compound & symmetry & theory & remark & result \\
\hline
Cd2HgSe3 & Imm2 & mBEEF & - & conventional cell volume (12 atoms) 352.8 Å³ \\
cubic RhPd$_3$ & Pm$\bar{3}$m & MACE-MPA-0 (machine-learned potential) & - & conventional cell volume 60.37 Å³; number of formula units Z 1; volume per atom 15.09 Å³ \\
triclinic Ta$_2$AgF$_{12}$ & P$\bar{1}$ & r²SCAN+rVV10 & - & conventional cell volume (Z = 1) 208.9 Å³ \\
trigonal LaSiTe$_3$ & P$\bar{3}$1m & r²SCAN+D3(BJ) & - & conventional cell volume (Z = 2) 365.2 Å³; volume per atom 36.52 Å³ \\
Tb2HfN2S2 & P2/m & r2SCAN meta-GGA & - & conventional cell volume 257.3 Å³; number of atoms in the cell 14; volume per atom 18.38 Å³ \\
monoclinic GaSc$_4$YN$_6$ & Cm & DFT (PBEsol) & - & conventional cell volume (24 atoms) 277.1 Å³ \\
cubic Cu$_{15}$Ag$_8$Eu$_6$ & Fm$\bar{3}$m & PBE+U & - & conventional cell volume (Z = 4) 2148 Å³; volume per atom 18.52 Å³ \\
monoclinic Ga$_4$In$_2$Te$_3$SSe$_2$ & Cm & PET-OMat-S+D3(BJ) (machine-learned potential) & - & conventional cell volume 685.3 Å³; number of atoms in the cell 24; volume per atom 28.55 Å³ \\
monoclinic SnFe$_2$Ge & P2$_1$ & r2SCAN meta-GGA & - & conventional cell volume 122.9 Å³; number of formula units Z 2 \\
rhombohedral Sb & - & PET-MAD-S 1.6 (machine-learned potential) & - & conventional cell volume (hexagonal axes, 6 atoms) 190.1 Å³; volume per atom 31.68 Å³ \\
tetragonal Co$_2$ZrP$_2$ & I4/mmm & r2SCAN meta-GGA & - & conventional cell volume (Z = 2) 126.5 Å³; volume per atom 12.65 Å³ \\
BaHfZn2 & P4/mmm & SevenNet-l3i5 (machine-learned potential) & doubtful: it relaxed to a cell whose proportions differ from the given one's by over 8% & conventional cell volume (Z = 1) 98.50 Å³; volume per atom 24.62 Å³ \\
NaOH & P4/nmm & r²SCAN+rVV10 & - & conventional cell volume 60.66 Å³; number of atoms in the cell 6 \\
cubic AlZr$_3$O & Pm$\bar{3}$m & r2SCAN meta-GGA & - & conventional cell volume 87.35 Å³; number of formula units Z 1 \\
rhombohedral InAsF$_6$ & R$\bar{3}$ & HSE06 hybrid DFT & - & conventional cell volume (hexagonal axes, Z = 3) 404.5 Å³; volume per atom 16.86 Å³ \\
NbTa2O6 & P-3m1 & DFT (PBE) & - & conventional cell volume 93.44 Å³; number of formula units Z 1 \\
trigonal InAgS$_2$ & P3m1 & r2SCAN meta-GGA & - & conventional cell volume (4 atoms) 86.62 Å³ \\
orthorhombic RuAgF$_7$ & Imma & r²SCAN+rVV10 & - & conventional cell volume 551.2 Å³; number of formula units Z 4 \\
monoclinic BiInSb$_2$Se$_2$Te$_4$ & Pm & PET-MAD-S 1.6+D3(BJ) (machine-learned potential) & - & conventional cell volume (Z = 1) 309.7 Å³; volume per atom 30.97 Å³ \\
stannite SnCdCu$_2$S$_4$ & - & r2SCAN meta-GGA & - & conventional cell volume 339.0 Å³; number of formula units Z 2 \\
tetragonal MgKSb & P4/nmm & r2SCAN meta-GGA & - & conventional cell volume (6 atoms) 191.6 Å³ \\
monoclinic Ga$_3$In$_3$P$_2$As$_4$ & Pm & PET-OMat-S (machine-learned potential) & - & conventional cell volume 307.1 Å³; number of formula units Z 1; volume per atom 25.59 Å³ \\
alpha-Hf & - & optB88-vdW & - & conventional cell volume 44.21 Å³; number of atoms in the cell 2; volume per atom 22.10 Å³ \\
InGaSb2 & P4/nmm & r2SCAN meta-GGA & - & conventional cell volume 210.3 Å³; number of formula units Z 2 \\
monoclinic PaCs$_2$Cl$_2$F$_4$ & C2/m & r²SCAN+rVV10 & - & conventional cell volume 459.0 Å³; number of atoms in the cell 18 \\
C2/c FeSiO$_3$ clinopyroxene & - & r²SCAN+U & - & conventional cell volume (40 atoms) 446.4 Å³; volume per atom 11.16 Å³ \\
trigonal Ta$_2$ZrC$_3$ & P$\bar{3}$m1 & PET-MAD-S 1.6 (machine-learned potential) & - & conventional cell volume (6 atoms) 70.31 Å³ \\
rhombohedral ZnO & R3m & r2SCAN meta-GGA & - & conventional cell volume (hexagonal axes, Z = 9) 212.5 Å³ \\
Sn3GeO8 & I-42m & rigid-ion Morse (force field) & - & conventional cell volume (24 atoms) 269.6 Å³; volume per atom 11.23 Å³ \\
Ni2B & I4/mcm & HSE06 hybrid DFT & - & conventional cell volume (Z = 4) 102.1 Å³ \\
InGaPAs & Pmm2 & PET-OMAD-S+D3(BJ) (machine-learned potential) & - & conventional cell volume 93.13 Å³; number of formula units Z 1 \\
BaAgSn & P63/mmc & r2SCAN meta-GGA & - & conventional cell volume (6 atoms) 197.4 Å³ \\